Simulation summary

[HSE06] ordered In0.5Al0.25Ga0.25Te0.25Se0.75 (Cm, No. 8): unit cell volume (16 atoms) = 471.4 Å³, volume per atom = 29.46 Å³
[OFR2] rock-salt HfC (Fm-3m): conventional cell volume = 99.36 Å³, number of formula units Z = 4
[PET-OMAD-S (machine-learned potential)] Al2Ga2STe5 (P1, No. 1): cell volume = 291.6 Å³, number of formula units Z = 1
[r2SCAN] Ni-V-Al compound Ni2VAl (Fm-3m, No. 225): volume of the unit cell = 189.9 Å³, number of atoms in the cell = 16
[r2SCAN+D4] calcium lanthanum thorium nitride CaLa2ThN4 (I4/mmm, No. 139): volume of the unit cell (Z = 2) = 282.2 Å³
[MACE-MPA-0 (machine-learned potential)] Mn-Ni-Pd-Cu compound Mn4Ni5PdCu2 (I4mm, No. 107): unit cell volume (24 atoms) = 303.3 Å³, volume per atom = 12.64 Å³
[r2SCAN+U] cobalt platinum oxide CoPt3O6 (Cmmm, No. 65): unit-cell volume (20 atoms) = 223.6 Å³
[MACE-MPA-0 (machine-learned potential)] RbO4I (F-43m, No. 216): cell volume V (24 atoms) = 597.0 Å³
[r2SCAN+D3(BJ)] As4O7 (P-1): conventional cell volume = 284.5 Å³, number of formula units Z = 2
[PET-OMAD-S (machine-learned potential)] AgAl3 (Pm-3m): unit cell volume (Z = 1) = 65.36 Å³, volume per atom = 16.34 Å³
[r2SCAN] lithium calcium antimonide LiCaSb (F-43m, No. 216): unit-cell volume (12 atoms) = 358.7 Å³
[r2SCAN50] zinc tantalum nitride Zn2TaN3 (Cmc21, No. 36): unit cell volume = 298.8 Å³, number of atoms in the cell = 24
[PBE] B19 MoIr: unit cell volume = 59.90 Å³, number of formula units Z = 2, volume per atom = 14.98 Å³
[r2SCAN] Ni5PtB6 (Cm): cell volume (Z = 2) = 220.7 Å³
[r2SCAN+SOC] Hf2Li (I4/mmm): unit cell volume = 124.4 Å³, number of atoms in the cell = 6
[r2SCAN] B2O3-II: unit-cell volume = 149.0 Å³, number of formula units Z = 4